Compound; Space group; Theory; Remark; Total magnetic moment per formula unit [μB]
Sr2FeMoO6 (SFMO); I4/m, no. 87; r²SCAN; -; 4.0
GeAs2Se; Pmc2_1, no. 26; optB86b-vdW; -; 0.00
CaCo3O6; Cm, no. 8; r²SCAN; the magnetic order is undecided; 0.00
Cs3PtC2; P-31m; GGA-PBEsol; -; 0.00
Na2LiMnH6; Fm-3m; r²SCAN; -; 0.00
AsPO5; P2_12_12_1, no. 19; HSE06; -; 0.00
MgFeV2O6; P1, no. 1; PBE+U; another spin order may be lower; 2.0
TaVAu6; Cmmm; HSE06; another spin order may be lower; 2.29
CrSbS3 (chromium antimony trisulfide); Pnma, no. 62; r2SCAN+rVV10; -; 3.0
HfZrN3; C2/m; r²SCAN; -; 0.00
Ca3SCl; P-3m1, no. 164; vdW-DF3-opt2; -; 0.00
Ba2HgTeF4; P3m1, no. 156; rev-vdW-DF2; -; 0.00
Pt2ZrAl; P6_3/mmc, no. 194; r²SCAN; -; 0.00
GdYGe2; Amm2, no. 38; r²SCAN; another spin order may be lower; 7.39
CsGeF3; P2_1/m, no. 11; r²SCAN; -; 0.00
LiCu15B16OSe31; P1, no. 1; r2SCANh; -; 0.00
Ca4Ni6SO16; Fmm2, no. 42; r²SCAN; -; 0.00
La8Ga7VO24; P-1, no. 2; HSE06; -; 2.0
InMo2N3; P6_3/mmc, no. 194; r²SCAN; -; 0.00
Mn2Tl5Ge5; Cmcm, no. 63; GGA-PBE; -; 0.00
HfGeO4; I41/a; r2SCAN+rVV10; -; 0.00
MgZnBe4N4; R3m, no. 160; r²SCAN; -; 0.00
Zr4Mn5Co7Ir4; I-4, no. 82; r²SCAN; -; 30.30
Ni2OSBr2; Pmm2, no. 25; LDA+U; another spin order may be lower; 2.01